Simulation summary

rhombohedral perovskite AlBiO3, point defect Sn_Bi by r2SCAN with HSE06 band edges -> zero-phonon line energy E_ZPL for capture of a hole by the defect with charge -1 2.23 eV, lattice reorganization energy λ (h⁺ capture, initial q = -1) 1.03 eV, mean phonon energy ħω for hole capture at q = -1 48 meV, S (Huang–Rhys, lower bound) for h⁺ capture at q = -1 21.6, classical hole capture barrier (q = -1) 0.35 eV, peak photon energy emitted if hole capture by the -1 charge state is radiative 1.20 eV
rhombohedral CdGaPS (R3m), point defect Li_Cd by r2SCAN with HSE06 band edges (remark: further charges may be stable) -> E_ZPL (electron capture, initial charge 0) 1.74 eV, Franck–Condon shift for electron capture at charge 0 0.60 eV, mean phonon energy Eph for capture of an electron by the 0 charge state 27 meV, Huang–Rhys factor S (lower bound, electron capture, q = 0) 21.8, classical barrier for nonradiative electron capture in the 0 charge state 0.55 eV, luminescence band maximum for radiative capture of an electron by the defect with charge 0 1.15 eV
orthorhombic Cu2S3Si (Cmc2_1), point defect S_i by r2SCAN with HSE06 band edges (remark: further charges may be stable) -> zero-phonon line energy E_ZPL for capture of a hole by the defect with charge -2 1.41 eV, lattice reorganization energy λ (h⁺ capture, initial q = -2) 0.18 eV, mean phonon energy ħω for hole capture at q = -2 33 meV, S (Huang–Rhys, lower bound) for h⁺ capture at q = -2 5.5, classical hole capture barrier (q = -2) 2.04 eV, peak photon energy emitted if hole capture by the -2 charge state is radiative 1.22 eV
β-Ga2O3 (C2/m), point defect Ni_Ga, atomic position 4i: 0.34, 0, 0.19 by HSE06 -> E_ZPL (electron capture, initial charge 0) 2.49 eV, Franck–Condon shift for electron capture at charge 0 1.10 eV, mean phonon energy Eph for capture of an electron by the 0 charge state 77 meV, Huang–Rhys factor S (lower bound, electron capture, q = 0) 14.3, classical barrier for nonradiative electron capture in the 0 charge state 0.44 eV, luminescence band maximum for radiative capture of an electron by the defect with charge 0 1.39 eV
rhombohedral HgNa4P2 (R-3m), point defect Vac_P by r2SCAN+rVV10 with HSE06 band edges -> zero-phonon line energy E_ZPL for capture of a hole by the defect with charge 0 1.25 eV, lattice reorganization energy λ (h⁺ capture, initial q = 0) 0.28 eV, mean phonon energy ħω for hole capture at q = 0 25 meV, S (Huang–Rhys, lower bound) for h⁺ capture at q = 0 11.1, classical hole capture barrier (q = 0) 0.85 eV, peak photon energy emitted if hole capture by the 0 charge state is radiative 0.97 eV
mullite-type Al4Bi2O9, point defect Si_Al, 4h position, fractional coordinates 0.15, 0.66, 0.5 by r2SCAN with HSE06 band edges (remark: further charges may be stable) -> zero-phonon line energy E_ZPL for capture of a hole by the defect with charge 0 3.48 eV, lattice reorganization energy λ (h⁺ capture, initial q = 0) 1.04 eV, mean phonon energy ħω for hole capture at q = 0 45 meV, S (Huang–Rhys, lower bound) for h⁺ capture at q = 0 23.3, classical hole capture barrier (q = 0) 1.42 eV, peak photon energy emitted if hole capture by the 0 charge state is radiative 2.44 eV
chekhovichite (Bi2O11Te4), point defect N_O, atomic position 4e: 0.37, 0.52, 0.04 by r2SCAN with HSE06 band edges -> E_ZPL (electron capture, initial charge 0) 2.99 eV, Franck–Condon shift for electron capture at charge 0 1.16 eV, mean phonon energy Eph for capture of an electron by the 0 charge state 41 meV, Huang–Rhys factor S (lower bound, electron capture, q = 0) 28.0, classical barrier for nonradiative electron capture in the 0 charge state 0.72 eV, luminescence band maximum for radiative capture of an electron by the defect with charge 0 1.83 eV
tetragonal BiF5 (I4/m), point defect Sn_Bi by r2SCAN+rVV10 with HSE06 band edges -> E_ZPL (electron capture, initial charge 0) 1.30 eV, Franck–Condon shift for electron capture at charge 0 0.87 eV, mean phonon energy Eph for capture of an electron by the 0 charge state 38 meV, Huang–Rhys factor S (lower bound, electron capture, q = 0) 23.0, classical barrier for nonradiative electron capture in the 0 charge state 0.06 eV
2H-MoS2 (P6_3/mmc), point defect N_i by r2SCAN+rVV10 with HSE06 band edges -> E_ZPL (electron capture, initial charge 0) 0.81 eV, Franck–Condon shift for electron capture at charge 0 0.10 eV, mean phonon energy Eph for capture of an electron by the 0 charge state 30 meV, Huang–Rhys factor S (lower bound, electron capture, q = 0) 3.4, classical barrier for nonradiative electron capture in the 0 charge state 1.24 eV, luminescence band maximum for radiative capture of an electron by the defect with charge 0 0.71 eV
KLi2AsSe4 (I-42m), As on Li's site by r2SCAN+rVV10 with HSE06 band edges (remark: further charges may be stable) -> zero-phonon line energy E_ZPL for capture of a hole by the defect with charge 0 1.00 eV, lattice reorganization energy λ (h⁺ capture, initial q = 0) 0.43 eV, mean phonon energy ħω for hole capture at q = 0 19 meV, S (Huang–Rhys, lower bound) for h⁺ capture at q = 0 22.9, classical hole capture barrier (q = 0) 0.18 eV, peak photon energy emitted if hole capture by the 0 charge state is radiative 0.56 eV
cubic Sc2O3 (Ia-3), interstitial Na by DD-RSH-CAM (remark: further charges may be stable) -> zero-phonon line energy E_ZPL for capture of a hole by the defect with charge 0 6.11 eV, lattice reorganization energy λ (h⁺ capture, initial q = 0) 1.23 eV, mean phonon energy ħω for hole capture at q = 0 62 meV, S (Huang–Rhys, lower bound) for h⁺ capture at q = 0 19.8, classical hole capture barrier (q = 0) 4.82 eV, peak photon energy emitted if hole capture by the 0 charge state is radiative 4.88 eV
chalcopyrite CdP2Si, point defect P_i by r2SCAN with HSE06 band edges -> E_ZPL (electron capture, initial charge +1) 1.17 eV, Franck–Condon shift for electron capture at charge +1 1.15 eV
orthorhombic Pd$_{3}$Ta$_{2}$Se$_{8}$ (Pbam, orthorhombic), Er replacing Pd, site 4g at 0.14 0.28 0 by r2SCAN with HSE06 band edges -> zero-phonon line energy E_ZPL for capture of a hole by the defect with charge 0 0.83 eV, lattice reorganization energy λ (h⁺ capture, initial q = 0) 0.19 eV, mean phonon energy ħω for hole capture at q = 0 16 meV, S (Huang–Rhys, lower bound) for h⁺ capture at q = 0 11.9, classical hole capture barrier (q = 0) 0.52 eV, peak photon energy emitted if hole capture by the 0 charge state is radiative 0.63 eV
monoclinic O2ScSeY (P2_1/m), point defect Zr_Sc by r2SCAN with HSE06 band edges (remark: further charges may be stable) -> zero-phonon line energy E_ZPL for capture of a hole by the defect with charge 0 2.84 eV, lattice reorganization energy λ (h⁺ capture, initial q = 0) 0.46 eV, mean phonon energy ħω for hole capture at q = 0 62 meV, S (Huang–Rhys, lower bound) for h⁺ capture at q = 0 7.5, classical hole capture barrier (q = 0) 3.09 eV, peak photon energy emitted if hole capture by the 0 charge state is radiative 2.38 eV
orthorhombic BaP4Te2 (Pnma), point defect Vac_P, Wyck. 4c, x/a = 0.38, y/b = 0.25, z/c = 0.12 by r2SCAN+rVV10 with HSE06 band edges (remark: further charges may be stable) -> zero-phonon line energy E_ZPL for capture of a hole by the defect with charge -1 0.97 eV, lattice reorganization energy λ (h⁺ capture, initial q = -1) 0.49 eV, mean phonon energy ħω for hole capture at q = -1 13 meV, classical hole capture barrier (q = -1) 0.11 eV, peak photon energy emitted if hole capture by the -1 charge state is radiative 0.47 eV, full width at half maximum of the emission band at 300 K for hole capture at charge -1 0.38 eV
tetragonal CuInMg2S4 (I-42m), point defect Zn_In by r2SCAN with HSE06 band edges (remark: further charges may be stable) -> E_ZPL (electron capture, initial charge 0) 1.74 eV, Franck–Condon shift for electron capture at charge 0 0.15 eV, luminescence band maximum for radiative capture of an electron by the defect with charge 0 1.60 eV, spectral width of the emission at T = 300 K (e⁻ capture, initial q = 0) 0.21 eV
BaSb2F12 (P-1), Ge on Sb's site by r2SCAN+rVV10 with HSE06 band edges (remark: further charges may be stable) -> E_ZPL (electron capture, initial charge 0) 3.39 eV, Franck–Condon shift for electron capture at charge 0 2.23 eV, mean phonon energy Eph for capture of an electron by the 0 charge state 53 meV, Huang–Rhys factor S (lower bound, electron capture, q = 0) 42.3, classical barrier for nonradiative electron capture in the 0 charge state 0.15 eV, luminescence band maximum for radiative capture of an electron by the defect with charge 0 1.16 eV
monoclinic LuNbO4 (P2/c), point defect Vac_Lu by r2SCAN with HSE06 band edges (remark: further charges may be stable) -> E_ZPL (electron capture, initial charge 0) 3.58 eV, Franck–Condon shift for electron capture at charge 0 1.26 eV, mean phonon energy Eph for capture of an electron by the 0 charge state 72 meV, Huang–Rhys factor S (lower bound, electron capture, q = 0) 17.5, classical barrier for nonradiative electron capture in the 0 charge state 1.07 eV, luminescence band maximum for radiative capture of an electron by the defect with charge 0 2.32 eV
tetragonal LiO2Rb5Te (P4/mmm), point defect Vac_Te by r2SCAN+rVV10 with HSE06 band edges (remark: further charges may be stable) -> E_ZPL (electron capture, initial charge +2) 1.39 eV, Franck–Condon shift for electron capture at charge +2 0.48 eV, mean phonon energy Eph for capture of an electron by the +2 charge state 17 meV, Huang–Rhys factor S (lower bound, electron capture, q = +2) 27.9, classical barrier for nonradiative electron capture in the +2 charge state 0.42 eV, luminescence band maximum for radiative capture of an electron by the defect with charge +2 0.90 eV
CuPt-ordered AsGa2P, point defect O_As by r2SCAN with HSE06 band edges (remark: further charges may be stable) -> zero-phonon line energy E_ZPL for capture of a hole by the defect with charge -1 0.94 eV, lattice reorganization energy λ (h⁺ capture, initial q = -1) 0.62 eV, mean phonon energy ħω for hole capture at q = -1 16 meV, S (Huang–Rhys, lower bound) for h⁺ capture at q = -1 38.5, classical hole capture barrier (q = -1) 0.04 eV
orthorhombic O15Pb5Ti4Zr (Cmm2), point defect Al_Ti, atomic position 4e: 0, 0.1, 0.45 by r2SCAN with HSE06 band edges -> E_ZPL (electron capture, initial charge 0) 3.01 eV, Franck–Condon shift for electron capture at charge 0 0.83 eV, mean phonon energy Eph for capture of an electron by the 0 charge state 47 meV, Huang–Rhys factor S (lower bound, electron capture, q = 0) 17.5, classical barrier for nonradiative electron capture in the 0 charge state 1.43 eV, luminescence band maximum for radiative capture of an electron by the defect with charge 0 2.18 eV
orthorhombic CaZrO3 (Pnma), Zr vacancy by r2SCAN with HSE06 band edges -> E_ZPL (electron capture, initial charge 0) 3.73 eV, Franck–Condon shift for electron capture at charge 0 3.27 eV
trigonal Mg2N2Sr (P-3m1), point defect Fe_Mg by r2SCAN with HSE06 band edges -> zero-phonon line energy E_ZPL for capture of a hole by the defect with charge 0 1.91 eV, lattice reorganization energy λ (h⁺ capture, initial q = 0) 1.00 eV, mean phonon energy ħω for hole capture at q = 0 35 meV, S (Huang–Rhys, lower bound) for h⁺ capture at q = 0 29.0, classical hole capture barrier (q = 0) 0.21 eV, peak photon energy emitted if hole capture by the 0 charge state is radiative 0.91 eV
BaSrAg2Te2F2 (P4mm), Te vacancy, site 1a at 0 0 0.81 by r2SCAN with HSE06 band edges (remark: further charges may be stable) -> E_ZPL (electron capture, initial charge +2) 1.68 eV, Franck–Condon shift for electron capture at charge +2 1.07 eV, mean phonon energy Eph for capture of an electron by the +2 charge state 6 meV, Huang–Rhys factor S (lower bound, electron capture, q = +2) 170.4, classical barrier for nonradiative electron capture in the +2 charge state 0.09 eV, luminescence band maximum for radiative capture of an electron by the defect with charge +2 0.62 eV